Computed values

compound; method; interfacial energy σ [J m⁻²]
LaPt5 on AlN(0001); DFT-r2SCAN; 1.31
WSi2/Si(100) contact, with Ir segregated at the interface; DFT-r2SCAN; 1.32
Zr2Rh/InGaAs2(001) contact; DFT-r2SCAN; -0.49
Ho/SiGe(110) contact; DFT-r2SCAN; -1.89
NbRh/Si(100) contact; DFT-r2SCAN; -0.54
Ti5Ge3 on F-terminated diamond(110); DFT-r2SCAN; -6.03
Ti5Si3/ZnS(001) contact; DFT-r2SCAN; 0.28
Ta5Si3 on Si(001), with segregated Bi; DFT-r2SCAN; 1.70
LaSi2/H-terminated diamond(111) contact; DFT-r2SCAN; -0.35
Ni2Ge/BeTe(001) contact; DFT-r2SCAN; 1.38
ScNi/β-Ga2O3(-201) contact; DFT-r2SCAN; -4.54
Zr2Ga/InAlAs2(001) contact; DFT-r2SCAN; -0.32